Simulation summary

AgAlSnTe₄ [I4̄]; r2SCAN+rVV10 shifted to the HSE06 gap; refractive index for 589 nm light polarised normal to the c axis 4.11; refractive index n in the crystallographic c direction at λ = 589 nm 4.07
Ba₂As₆O₁₁ [P1̄]; r2SCAN shifted to the HSE06 gap; refractive index at 589 nm for light polarized at 5° to b 1.90; refractive index at 589 nm in a direction 32° from the a axis 1.97; refractive index at 19° from [001] at a wavelength of 589 nm 2.00
Na₂Mn₂(C₂O₄)₃·2H₂O [P2₁/c]; r2SCAN+U+rVV10 shifted to the HSE06 gap; refractive index at 9° from [001] at a wavelength of 589 nm 1.51; index of refraction along b at a wavelength of 589 nm 1.63; index of refraction at 589 nm approximately perpendicular to the bc-plane 1.65
Mn6O7F5 [P1]; r2SCAN+U shifted to the HSE06 gap; refractive index at 589 nm in a direction 41° from the a axis 2.00; refractive index at 39° from [001] at a wavelength of 589 nm 2.26; refractive index at 589 nm in a direction 49° from the a axis 2.37
KSb(NO₃)F₃ [Pbca]; r2SCAN shifted to the HSE06 gap; real part of the refractive index for E ∥ a at 589 nm 1.65; index of refraction along b at a wavelength of 589 nm 1.66; refractive index n in the crystallographic c direction at λ = 589 nm 1.67
K₃CeBr₇ [Cm]; r2SCAN+rVV10 shifted to the HSE06 gap; 589 nm index of refraction with vibration direction nearly normal to (001) 1.71; refractive index at 589 nm in a direction 3° from the a axis 2.01; index of refraction along b at a wavelength of 589 nm 2.03
Aurivillius-phase barium bismuth niobate; r2SCAN shifted to the HSE06 gap; refractive index for 589 nm light polarised normal to the c axis 2.44; refractive index n in the crystallographic c direction at λ = 589 nm 2.39
Sc₂(SeO₃)₂(SeO₄) [P2₁/c]; r2SCAN shifted to the HSE06 gap; index of refraction at 589 nm for light polarized perpendicular to the ab-plane 1.75; real part of the refractive index for E ∥ a at 589 nm 1.86; index of refraction along b at a wavelength of 589 nm 1.90
C₁₀H₁₀Li₂O₈S₂ [P2₁/c]; r2SCAN+rVV10 shifted to the HSE06 gap; refractive index n in the crystallographic c direction at λ = 589 nm 1.61; refractive index at 589 nm normal to the bc plane 1.87; index of refraction along b at a wavelength of 589 nm 1.91
AgHg₂InBr₄ [P1]; r2SCAN+rVV10 shifted to the HSE06 gap; refractive index at 589 nm for light polarized at 49° to b 2.34; refractive index at 12° from [001] at a wavelength of 589 nm 2.48; refractive index at 589 nm in a direction 27° from the a axis 2.74
Sn₄SiSe₆ [Cc]; r2SCAN+rVV10 shifted to the HSE06 gap; refractive index at 589 nm in a direction 18° from the a axis 4.06; index of refraction along b at a wavelength of 589 nm 3.52; refractive index at 51° from [001] at a wavelength of 589 nm 3.87
C₂H₁₄F₂Fe₂N₂O₁₀S₂ [P1̄]; r2SCAN+U+rVV10 shifted to the HSE06 gap; refractive index at 7° from [001] at a wavelength of 589 nm 1.60; index of refraction at 589 nm approximately perpendicular to the bc-plane 1.61; refractive index at 589 nm for light polarized at 12° to b 1.62
MnPdS4 [Imma]; r2SCAN shifted to the HSE06 gap; real part of the refractive index for E ∥ a at 589 nm 4.58; index of refraction along b at a wavelength of 589 nm 4.55; refractive index n in the crystallographic c direction at λ = 589 nm 4.55
K₃Y₂ScSe₆ [C2/m]; r2SCAN+rVV10 shifted to the HSE06 gap; index of refraction at 589 nm for light polarized perpendicular to the ab-plane 2.33; index of refraction along b at a wavelength of 589 nm 2.52; real part of the refractive index for E ∥ a at 589 nm 2.52
LiCdBO₃ (lithium cadmium borate) [P1̄]; r2SCAN shifted to the HSE06 gap; refractive index at 45° from [001] at a wavelength of 589 nm 1.70; refractive index at 589 nm in a direction 23° from the a axis 1.78; refractive index n for 589 nm light polarised nearly perpendicular to (010) 1.78
FrKAu₂ [Amm2]; r2SCAN shifted to the HSE06 gap; real part of the refractive index for E ∥ a at 589 nm 2.77; index of refraction along b at a wavelength of 589 nm 2.88; refractive index n in the crystallographic c direction at λ = 589 nm 2.50